DFT results

Crystal  Symmetry  System  Theory  Remark  Result
TbCu4Au  F-43m, cubic  -  r2SCAN  4f levels left out  E_above_hull 0.0 meV atom⁻¹; density of states at the Fermi energy 0.51 per eV per atom; bare electronic specific heat coefficient γ 7.20 mJ/(mol K²); ρ 11.49 g/cm3; DFT+SOC formation energy -0.364 eV/atom
CaLaRh<sub>2</sub>In<sub>4</sub> intermetallic  Amm2, No. 38  -  r2SCAN  -  E_above_hull 0.0 meV atom⁻¹; cohesive energy of the solid 4.02 eV/atom; density of states at the Fermi energy 0.40 per eV per atom; bare electronic specific heat coefficient γ 7.60 mJ/(mol K²); ρ 7.72 g/cm3
AgIn3P2Se2  P-4m2  -  r2SCAN+rVV10, quasi-harmonic to first order, at constant pressure, with the electrons' part, if any  -  C<sub>p</sub>(300 K) from r2SCAN 186.4 J/(mol K)
CdInPSe  R3m, No. 160  -  r2SCAN+rVV10  -  bulk modulus at 300 K 61 GPa; C<sub>p</sub>(300 K) 93.6 J/(mol K); specific heat capacity at 300 K 0.277 J/g·K
YRu<sub>2</sub>Cd<sub>3</sub> intermetallic  P6/mmm, No. 191  -  PBEsol+DMFT  -  γ 20.772 mJ/(mol K²)
Zr<sub>2</sub>Sn intermetallic  I4/mmm, No. 139  -  PET-OMAD-S (machine-learned potential)  -  lowest optical phonon frequency at Γ (imaginary shown as negative) 156.2 cm⁻¹; directionally averaged linear coefficient of thermal expansion (CTE) at 300 K 8.282 ppm/K; linear thermal expansion coefficient perpendicular to the c axis at 300 K 7.924 ppm/K; α<sub>c</sub> at 300 K 8.997 ppm/K; mode-averaged Grüneisen parameter at T = 300 K 1.390; Cp (300 K) 72.45 J/(mol K)
niobium platinum oxide (Nb<sub>3</sub>PtO<sub>8</sub>)  Cm, No. 8  -  PBEsol+DMFT  -  γ 12.52 mJ/(mol K²)
Ba<sub>3</sub>Mg<sub>2</sub>In<sub>7</sub> intermetallic  R-3m, No. 166  -  r2SCAN  -  E_above_hull 60 meV atom⁻¹; cohesive energy of the solid 2.68 eV/atom; density of states at the Fermi energy 0.43 per eV per atom; bare electronic specific heat coefficient γ 12.2 mJ/(mol K²); ρ 5.93 g/cm3
MnCo<sub>2</sub>Al<sub>3</sub> intermetallic  Cmmm, No. 65  -  PBEsol+DMFT  not the ground state  γ 39.702 mJ/(mol K²)
WRh  P4/mmm  -  PET-OMAD-S (machine-learned potential)  -  lowest optical phonon frequency at Γ (imaginary shown as negative) 136.4 cm⁻¹; directionally averaged linear coefficient of thermal expansion (CTE) at 300 K 7.935 ppm/K; linear thermal expansion coefficient perpendicular to the c axis at 300 K 8.096 ppm/K; α<sub>c</sub> at 300 K 7.614 ppm/K; mode-averaged Grüneisen parameter at T = 300 K 2.380; Cp (300 K) 48.42 J/(mol K)
cesium indium plutonium bromide (Cs<sub>4</sub>In<sub>3</sub>PuBr<sub>12</sub>)  Im-3m, No. 229  -  r2SCAN+rVV10  -  E_above_hull 51 meV atom⁻¹; cohesive energy of the solid 3.18 eV/atom; density of states at the Fermi energy 0.10 per eV per atom; bare electronic specific heat coefficient γ 4.8 mJ/(mol K²); ρ 4.55 g/cm3; DFT+SOC formation energy -1.548 eV/atom
indium molybdenum selenide (InMo<sub>3</sub>Se<sub>3</sub>)  P6<sub>3</sub>/m, No. 176  -  r2SCAN  -  S<sub>vib</sub>(50 K) 45.5 J/(mol K); S<sub>vib</sub>(100 K) 104.3 J/(mol K); S<sub>vib</sub>(200 K) 198.1 J/(mol K); S<sub>vib</sub>(298 K) 261.8 J/(mol K); S<sub>vib</sub>(600 K) 380.1 J/(mol K); S<sub>vib</sub>(1000 K) 468.3 J/(mol K)
zirconium palladium silicide (ZrPd<sub>6</sub>Si<sub>4</sub>)  P-6m2, No. 187  -  r2SCAN  -  E_above_hull 33 meV atom⁻¹; cohesive energy of the solid 5.17 eV/atom; density of states at the Fermi energy 0.47 per eV per atom; bare electronic specific heat coefficient γ 12.2 mJ/(mol K²); ρ 8.52 g/cm3
hafnium vanadium antimonide (Hf<sub>6</sub>VSb<sub>2</sub>)  P-62m, No. 189  -  PBEsol+DMFT  -  γ 19.143 mJ/(mol K²)
BaMn<sub>2</sub>Al<sub>9</sub> intermetallic  P6/mmm, No. 191  -  r2SCAN  -  E_above_hull 38 meV atom⁻¹; cohesive energy of the solid 3.62 eV/atom; density of states at the Fermi energy 0.26 per eV per atom; bare electronic specific heat coefficient γ 7.3 mJ/(mol K²); ρ 3.61 g/cm3
trifluorosulfonium tetrafluoroborate ((SF<sub>3</sub>)(BF<sub>4</sub>))  R3m, No. 160  -  r2SCAN+rVV10, harmonic  -  high-to-low edge ratio of the lowest-lying vibrational band gap at the r2SCAN level (1 if no gap opens) 1.19; zero-point energy (r2SCAN) 79.2 meV atom⁻¹; lattice vibrational entropy (r2SCAN, T = 298 K) 212.4 J/(mol K)
lanthanum iridium zinc germanide (La<sub>2</sub>Ir<sub>4</sub>ZnGe<sub>3</sub>)  P-4m2, No. 115  -  r2SCAN, harmonic  -  lattice vibrational entropy (r2SCAN, T = 298 K) 390 J/(mol K); maximum Γ-point phonon frequency ω<sub>max</sub> (r²SCAN, no non-analytic term correction) 265 cm⁻¹; softest unstable phonon frequency calculated with the r2SCAN functional (negative, or 0 if there is none) 0 cm⁻¹; min. optical phonon freq. at Γ (DFT-r2SCAN, neg. if imag.) 57 cm⁻¹; first moment of the normalized r2SCAN phonon density of states 138 cm⁻¹; zero-point energy (r2SCAN) 25.6 meV atom⁻¹
CoSn co-doped with Pt (4 of 12 Co sites) and Pb (2 of 12 Sn sites)  -  -  r2SCAN  it fails the test of stability  relative formation volume -9.76 %; energy of formation ΔE<sub>f</sub> -0.1082 eV/atom; ΔE vs. competing phases 0.1549 eV/atom
Zr<sub>2</sub>Pd<sub>4</sub>In<sub>3</sub> intermetallic  P-3m1, No. 164  -  r2SCAN  -  E_above_hull 85 meV atom⁻¹; cohesive energy of the solid 4.50 eV/atom; density of states at the Fermi energy 0.47 per eV per atom; bare electronic specific heat coefficient γ 9.90 mJ/(mol K²); ρ 9.54 g/cm3
CuSeO<sub>4</sub>·H<sub>2</sub>O  P-1, No. 2  -  r2SCAN  -  S<sub>vib</sub>(50 K) 12.6 J/(mol K); S<sub>vib</sub>(100 K) 43.2 J/(mol K); S<sub>vib</sub>(200 K) 102.6 J/(mol K); S<sub>vib</sub>(298 K) 153.9 J/(mol K); S<sub>vib</sub>(600 K) 267.3 J/(mol K); S<sub>vib</sub>(1000 K) 365.4 J/(mol K)
Sc<sub>4</sub>IrNi<sub>2</sub>Zn intermetallic  R-3m, No. 166  -0.5% uniaxial strain along [1-100]  PBEsol+DMFT  -  γ 14.048 mJ/(mol K²)
Na4UMo4O16  I41/a  -  r2SCAN+U  -  S<sub>vib</sub>(50 K) 50 J/(mol K); S<sub>vib</sub>(100 K) 168 J/(mol K); S<sub>vib</sub>(200 K) 395 J/(mol K); S<sub>vib</sub>(298 K) 570 J/(mol K); S<sub>vib</sub>(600 K) 943 J/(mol K); S<sub>vib</sub>(1000 K) 1242 J/(mol K)
ZrMn<sub>2</sub>Ga<sub>5</sub> intermetallic  I4/mmm, No. 139  -  r2SCAN  -  E_above_hull 5 meV atom⁻¹; cohesive energy of the solid 3.67 eV/atom; density of states at the Fermi energy 0.31 per eV per atom; bare electronic specific heat coefficient γ 5.84 mJ/(mol K²); ρ 7.38 g/cm3
cesium silver manganese chloride (CsAg<sub>2</sub>MnCl<sub>6</sub>)  P-1, No. 2  -  r2SCAN+U+rVV10  -  E_above_hull 71 meV atom⁻¹; density of states at the Fermi energy 0.39 per eV per atom; bare electronic specific heat coefficient γ 9.1 mJ/(mol K²); ρ 3.37 g/cm3